Calculated properties

Task: estimate the r2SCAN result for CoPd2 (space group Immm).
Answer: elastic constant (C44) 96.3 GPa, elastic constant (C55) 23.6 GPa and elastic constant (C66) 90.0 GPa

Task: estimate the r2SCAN+rVV10 result for La3InTe2 (space group Immm).
Answer: elastic constant (C11) 82.1 GPa, elastic constant (C12) 11.9 GPa, elastic constant (C13) 62.0 GPa, elastic constant (C22) 139 GPa, elastic constant (C23) 12.6 GPa and elastic constant (C33) 89.6 GPa

Task: estimate the r2SCAN+U result for CuCoGaO4 (space group Imma).
Answer: elastic constant (C44) 99.9 GPa, elastic constant (C55) 98.1 GPa and elastic constant (C66) 46.6 GPa

Task: estimate the r2SCAN result for La4IrPd2 (space group C2/m).
Answer: elastic constant (C44) 22.2 GPa, elastic constant (C55) 8.9 GPa, elastic constant (C66) 16.5 GPa, elastic constant (C15) -5.2 GPa, elastic constant (C25) 0.3 GPa and elastic constant (C35) 0.6 GPa

Q: What does r2SCAN give for CsRbZnSn (space group P2_1/m)?
A: The elastic constant (C46) is 2.1 GPa.

Q: What does r2SCAN give for CsTl (space group Fddd)?
A: The elastic constant (C44) is 4.1 GPa, the elastic constant (C55) is 5.0 GPa and the elastic constant (C66) is 3.1 GPa.

Q: What does r2SCAN+U give for orthorhombic PrFeO3?
A: The elastic constant (C11) is 242 GPa, the elastic constant (C12) is 123 GPa, the elastic constant (C13) is 138 GPa, the elastic constant (C22) is 291 GPa, the elastic constant (C23) is 137 GPa and the elastic constant (C33) is 305 GPa.

Task: estimate the r2SCAN result for La2Fe2Si2N (space group C2/m).
Answer: elastic constant (C46) 9.8 GPa

Task: estimate the r2SCAN result for Ca4PtZn (space group C2/c) (remark: elastically unstable).
Answer: elastic constant (C44) 9.0 GPa, elastic constant (C55) 8.8 GPa, elastic constant (C66) 0.9 GPa, elastic constant (C15) 4.4 GPa, elastic constant (C25) 1.1 GPa and elastic constant (C35) -0.1 GPa

Q: What does r2SCAN give for Sc2BiAs (space group P6_3/mmc)?
A: The elastic constant (C11) is 123 GPa, the elastic constant (C12) is 44.8 GPa, the elastic constant (C13) is 56.9 GPa, the elastic constant (C33) is 128 GPa and the elastic constant (C44) is 64.7 GPa.

Task: estimate the r2SCAN result for Nb5VRu6 (space group Immm).
Answer: elastic constant (C44) 88.1 GPa, elastic constant (C55) 109 GPa and elastic constant (C66) 84.2 GPa

Task: estimate the r2SCAN+U result for Tutton salt Rb2Mn(SO4)2·6H2O.
Answer: elastic constant (C44) 9.4 GPa, elastic constant (C55) 13.3 GPa, elastic constant (C66) 6.6 GPa, elastic constant (C15) -6.0 GPa, elastic constant (C25) 0.8 GPa and elastic constant (C35) -3.6 GPa

Task: estimate the r2SCAN result for CaHfV2O8 (space group I-4m2).
Answer: elastic constant (C11) 273 GPa, elastic constant (C12) 55.8 GPa, elastic constant (C13) 94.0 GPa, elastic constant (C33) 357 GPa, elastic constant (C44) 49.4 GPa and elastic constant (C66) 23.7 GPa

Task: estimate the r2SCAN result for La2Zn5Pb (space group Cmcm).
Answer: elastic constant (C44) 31.6 GPa, elastic constant (C55) 53.2 GPa and elastic constant (C66) 34.1 GPa

Q: What does r2SCAN give for Y3Ru3Zn (space group Cmcm)?
A: The elastic constant (C11) is 136 GPa, the elastic constant (C12) is 71.7 GPa, the elastic constant (C13) is 82.2 GPa, the elastic constant (C22) is 140 GPa, the elastic constant (C23) is 97.6 GPa and the elastic constant (C33) is 154 GPa.

Task: estimate the r2SCAN result for Zr3AlN (space group Cmcm).
Answer: elastic constant (C11) 276 GPa, elastic constant (C12) 97.4 GPa, elastic constant (C13) 91.6 GPa, elastic constant (C22) 225 GPa, elastic constant (C23) 88.0 GPa and elastic constant (C33) 263 GPa